| Compound | Symmetry | Case | Method | Remark | Result |
|---|---|---|---|---|---|
| Cs4KAt5 | I4/mmm | - | r²SCAN+rVV10 | - | distance to the convex hull 46 meV/atom; crystallographic density Dx 4.67 g/cm3; ΔHf (incl. SOC) -1.434 eV atom⁻¹ |
| CsCl-type RhIn | Pm-3m | - | DFT (r2SCAN) | - | average on-site force constant of Rh 113 N/m; average on-site force constant of In 149 N/m |
| SrAu2ZnGa2 | P-3m1 | - | DFT (r2SCAN) | - | Ga 4p orbital occupancy per atom 2.8; centroid of the occupied Ga 4p PDOS (EF = 0) -3.11 eV |
| Na2TlNp3Te6 | C2/m | - | r²SCAN+rVV10 shifted to the HSE06 gap | - | long-wavelength refractive index 2.83; electronic contribution to the dielectric constant 8.03; optical constant n at 589 nm 3.57; long-wavelength birefringence 0.323; birefringence at a wavelength of 589 nm 1.129; optical absorption edge at 1 μm⁻¹ (direct transitions only) 1.51 eV |
| zinc-blende gallium(III) arsenide | - | W interstitial, under the most favorable growth conditions for the defect | r²SCAN with HSE06 band edges | - | formation energy with the Fermi level at midgap 5.00 eV |
| Sn3Ge5 | Pmm2 | - | hybrid DFT (HSE06) | - | calculated energy band gap 0.00 eV |
| Sr6RhAg2 | P2_1/c | - | DFT (r2SCAN) | - | elastic constant C11 27.7 GPa; elastic constant C12 15.4 GPa; elastic constant C13 12.5 GPa; elastic constant C22 35.4 GPa; elastic constant C23 16.2 GPa; elastic constant C33 27.3 GPa |
| C13H12N4O2S2 | P-1 | - | r²SCAN+rVV10 | - | nearest-neighbour bond length d(C–H) 1.08 Å; nearest-neighbour bond length d(C–N) 1.30 Å; nearest-neighbour bond length d(C–O) 1.34 Å; minimum C–C interatomic distance 1.38 Å; nearest-neighbour bond length d(C–S) 1.73 Å |
| LiNbTe3O12 | P2 | - | DFT (r2SCAN) | - | r2SCAN Eg w/o SOC 2.56 eV |
| CsBeCrS3 | Cmcm | - | DFT (r2SCAN) | - | VB1–VB2 splitting in the spin channel of the VBM 0.01 eV |
| Ag2InF6 | P2_1/c | - | hybrid DFT (HSE06) | - | calculated energy band gap 0.00 eV |
| Ba3Cu4Si4 | C2/m | - | DFT (r2SCAN) | - | ρλ along the worst axis 30.0 ×10⁻¹⁶ Ω m² |
| U2MnCo3Si4 | P-4m2 | - | DFT (r2SCAN) | - | ρλ along the worst axis 90.8 ×10⁻¹⁶ Ω m²; spin polarization of the current -3 % |
| BaCaO2 | Pnma | H interstitial | r²SCAN with HSE06 band edges | further charges may be stable | transition level ε(+/−) measured from the VBM 2.73 eV; transition level ε(+/−) measured down from the CBM 1.54 eV |
| BiGaZrO5 | C2/c | - | DFT (r2SCAN) | - | distance to the convex hull 95 meV/atom; cohesive energy of the solid 5.50 eV atom⁻¹; crystallographic density Dx 6.82 g/cm3; ΔHf (incl. SOC) -2.308 eV atom⁻¹ |
| Y7Rh3 | P63mc | dilute Sn solute | DFT (r2SCAN) | it replaces Rh; with a chemical potential of -1.79 eV for the replaced atom | solution energy relative to the elemental solute -1.27 eV |
| C10H10Br2O6 | Cc | - | hybrid DFT (HSE06) | - | calculated energy band gap 3.71 eV |
| SrNiCuGe | R3m | - | DFT (r2SCAN) | - | hyperbolic bandwidth 0.67 eV; ⟨ε2^inter⟩ (800–2500 nm) 16 |
| YWN3 | Pmc2_1 | - | RPA@r²SCAN | doubtful: it includes the strain energy of another functional's geometry | formation energy from the elements -1.01 eV atom⁻¹ |
| Ba3SeF3 | R-3 | - | r²SCAN+rVV10 | - | electric field gradient Vzz at Ba 4.97 ×10²¹ V/m²; electric field gradient asymmetry η at the barium nucleus 0.52; Ba NQCC (absolute value) 28.3 MHz; highest Ba NQR frequency 14.8 MHz; electric field gradient Vzz at Se 2.00 ×10²¹ V/m²; electric field gradient asymmetry η at the selenium nucleus 0.00 |
| KLiFeBr5 | C2/c | - | r²SCAN+U+rVV10 | - | calculated minimum vertical gap between the valence and conduction bands 1.71 eV |
| cubic Na(100) on an orthorhombic Pd3B(110) substrate | - | - | r²SCAN+rVV10 | - | ideal work of separation (W_sep) 1.66 J m⁻²; shortest film–substrate distance 2.64 Å; contact potential -2.27 eV |
| BiMgVO5 | P21/c | N on O's site, site 4e at 0.3 0.57 0.83 | DD-RSH-CAM | further charges may be stable | transition level ε(2+/0) measured from the VBM 1.94 eV; transition level ε(2+/0) measured down from the CBM 3.70 eV; transition level ε(0/−) measured from the VBM 2.58 eV; transition level ε(0/−) measured down from the CBM 3.06 eV |
| LaYMo2O8 | I-4 | - | r²SCAN+U | - | basal-plane hole effective mass 6.2 mₑ; hole effective mass along c 3.2 mₑ |
| Rb2Te3O7(0 0 1) surface | P-1 | - | DFT (r2SCAN) | about 0.7 eV more on a face of like energy | E_vac − E_CBM (semilocal DFT) 1.33 eV; surface ionization potential (semilocal DFT) 4.97 eV |
| FeGaGe | Fddd | - | DFT (r2SCAN) | metallic, and in good metals electrons carry most of the heat | bulk-to-shear modulus ratio 1.49; P-wave velocity VP 5.13 km/s; transverse acoustic velocity 3.05 km/s; mean sound velocity vm 3.38 km/s; Debye temperature 414 K; lower limit of lattice thermal conductivity 1.1 W m⁻¹ K⁻¹ |
| MgMn2O4 (magnesium manganite) | Imma | - | r²SCAN+U | - | bulk-to-shear modulus ratio 2.54; P-wave velocity VP 7.47 km/s; transverse acoustic velocity 3.80 km/s; mean sound velocity vm 4.26 km/s; Debye temperature 576 K; lower limit of lattice thermal conductivity 1.7 W m⁻¹ K⁻¹ |
| C10H24CoN2O16S2 | P-1 | - | r²SCAN+U+rVV10 | - | distance to the convex hull 120 meV/atom; crystallographic density Dx 1.91 g/cm3 |
| half-Heusler ScAuSn(3 1 1) surface | - | top layer half a layer of Au, then Sn, from the bulk band edges | hybrid DFT (HSE06) | - | surface ionization potential 4.10 eV |
| Sr2Pt4Al3Sn | P-4m2 | - | DFT (r2SCAN) | - | electric field gradient Vzz at Sr 2.41 ×10²¹ V/m²; electric field gradient asymmetry η at the strontium nucleus 0.35; Sr NQCC (absolute value) 17.7 MHz; highest Sr NQR frequency 2.93 MHz; electric field gradient Vzz at Sn -3.75 ×10²¹ V/m²; electric field gradient asymmetry η at the tin nucleus 0.00 |